Bi in R-3c was studied in r²SCAN+rVV10, where its density equals 10.19 g/cm³, its energy above competing phases equals 102 meV/atom, its cohesive energy equals 2.42 eV/atom and its states at Fermi level equals 0.32 per eV per atom. As measured, Bi (R-3m) has a density of 9750 kg/m³ (at STP) and a cohesive energy of 2.15 eV per atom (0 K).
Within r²SCAN+rVV10, V2MoO8 in Cm is found to have an electron mass (along b) of 0.59 m_e, an electron mass (at 4° from the normal to the bc plane) of 4.6 m_e and an electron mass (at 4° from c) of 16 m_e.
Magnesium substituting for indium in cubic In4As3P in P-43m, #215 (in the growth regime where the defect forms most readily) was studied in r²SCAN+rVV10 with HSE06 band edges, where its formation energy with Fermi level at valence band top (charge 0) equals 0.96 eV and its formation energy with Fermi level at valence band top (charge -1) equals 0.99 eV.
Within DFT-PBEsol, a neutral oxygen vacancy (3-fold site) in rhombohedral PtAgBi2O6 in R3, #146 (30 atoms/cell) is found to have a largest shift of a host atom of 0.773 Å.
Within DFT-r2SCAN, Sr2Zn4SnSi3 in P-4m2 is found to have a plasma frequency of 4.42 eV, a rms Fermi velocity of 9.42 ×10⁵ m/s, a resistivity times mean free path of 26.1 ×10⁻¹⁶ Ω m², a lowest plasma frequency of 1.24 eV, a highest plasma frequency of 5.34 eV and a resistivity times mean free path along best axis of 18.2 ×10⁻¹⁶ Ω m².
Within DFT-HSE06, AlSb(110) (F-43m) grown on InAs(110) (F-43m) is found to have a valence offset (film less substrate) of 0.29 eV. When the interface of AlSb with InAs is measured, the valence band offset is 0.13 eV (in size).
trigonal Ga4Al2O9 in P-3c1, #165 was studied in DFT-r2SCAN, where its mean Bader basin volume (Ga) equals 7.0 Å³, its mean Bader basin volume (Al) equals 3.2 Å³ and its mean Bader basin volume (O) equals 11.6 Å³.
Within DFT-r2SCAN, tetragonal Mn3Rh4Si in I4/mmm, #139 is found to have an elastic constant (C11) of 331 GPa, an elastic constant (C12) of 120 GPa, an elastic constant (C13) of 137 GPa, an elastic constant (C33) of 297 GPa, an elastic constant (C44) of 109 GPa and an elastic constant (C66) of 85.8 GPa.
Within DFT-r2SCAN, hexagonal KSnAs in P63mc, #186 is found to have a magnetic moment of 0.00 μB/atom.
Within DFT-r2SCAN, tetragonal BaMg2ZnSi in I4mm, #107 is found to have a plasma frequency of 3.74 eV, a rms Fermi velocity of 6.00 ×10⁵ m/s, a resistivity times mean free path of 21.8 ×10⁻¹⁶ Ω m², a lowest plasma frequency of 3.37 eV, a highest plasma frequency of 3.91 eV and a resistivity times mean free path along best axis of 19.7 ×10⁻¹⁶ Ω m².
Zr2RhPd in Amm2 was studied in DFT-r2SCAN, where its interband ε2 (0.5 eV) equals 66, its interband ε2 (0.75 eV) equals 45, its interband ε2 (1 eV) equals 32, its interband ε2 (1.25 eV) equals 26, its interband ε2 (1.5 eV) equals 24 and its interband ε2 (2 eV) equals 20.
Within r²SCAN+rVV10 with HSE06 band edges, an interstitial cobalt atom in 2H-tungsten disulphide (in the growth regime where the defect forms most readily) is found to have a formation energy with Fermi level at valence band top (charge +2) of 1.20 eV, a formation energy with Fermi level at valence band top (charge +1) of 0.93 eV, a formation energy with Fermi level at valence band top (charge 0) of 1.52 eV and a formation energy with Fermi level at valence band top (charge -1) of 2.41 eV.
rhombohedral RbLiGa2H8 in R-3, #148 was studied in DFT-HSE06, where its theoretical band gap equals 6.19 eV.
a SrTiO3(100) (Pm-3m)/OsAs2(101) (Pnnm) stack was studied in r²SCAN+rVV10, where its work of separation equals 1.13 J/m², its shortest distance across equals 1.90 Å and its interface dipole equals -0.78 eV.
Within r²SCAN+U, tetragonal CrHfTaO6 in P42nm, #102 (temperature: 300 K) is found to have a median free path (heat carriers) of 70 nm, a median speed (heat carriers) of 3.2 km/s and a median lifetime (heat carriers) of 18 ps.
Cl on O's site in Ag6Mo10O33 in P-1 (site 2i at 0.04 0.62 0.63) was studied in r²SCAN with HSE06 band edges, where its transition level above valence band (+1/0) equals 1.62 eV, its transition level below conduction band (+1/0) equals 1.49 eV, its transition level above valence band (0/-1) equals 2.72 eV and its transition level below conduction band (0/-1) equals 0.40 eV.